Calculations on Eu2AgGa10Si2 (europium silver gallium silicide) (P4/nbm, #125) with PBE+U yield a volume of the unit cell of 614.7 Å³ and a number of formula units Z of 2.